DFT results

We ran r2SCAN on monoclinic ZrTa2Nb6 (C2/m, No. 12) and found that its interband ε2 (0.5 eV) is 145, its interband ε2 (0.75 eV) is 63, its interband ε2 (1 eV) is 30, its interband ε2 (1.25 eV) is 20, its interband ε2 (1.5 eV) is 16 and its interband ε2 (2 eV) is 14.
When orthorhombic ZrV3B4 (Pmm2, No. 25) is calculated with r2SCAN, the interband ε2 (0.5 eV) is 50, the interband ε2 (0.75 eV) is 43, the interband ε2 (1 eV) is 42, the interband ε2 (1.25 eV) is 34, the interband ε2 (1.5 eV) is 25 and the interband ε2 (2 eV) is 20.
When hexagonal Hf2CP (P6_3/mmc, No. 194) is calculated with r2SCAN, the interband ε2 (0.5 eV) is 12, the interband ε2 (0.75 eV) is 5.8, the interband ε2 (1 eV) is 5.2, the interband ε2 (1.25 eV) is 7.6, the interband ε2 (1.5 eV) is 10 and the interband ε2 (2 eV) is 14.
We ran r2SCAN on Nb15Rh (Pm-3m) and found that its interband ε2 (0.5 eV) is 73, its interband ε2 (0.75 eV) is 42, its interband ε2 (1 eV) is 27, its interband ε2 (1.25 eV) is 31, its interband ε2 (1.5 eV) is 31 and its interband ε2 (2 eV) is 26.